At the WC level, AlV₂C (R-3m) shows a unit cell volume (hexagonal axes) of 144.9 Å³ and a number of atoms in the cell of 12.

According to r²SCAN+U, La₇Ni₈ScO₃₂ (P1) has a unit cell volume of 607.7 Å³, a number of atoms in the cell of 48 and a volume per atom of 12.66 Å³.

According to HISS+SOC, Li₆As₂O₆SeS (R3) has a unit cell volume (hexagonal axes) of 696.8 Å³ and a number of atoms in the cell of 48.

According to DFT (PBEsol), Au₅Sr (P6/mmm) has a unit cell volume of 124.1 Å³, a number of formula units Z of 1 and a volume per atom of 20.69 Å³.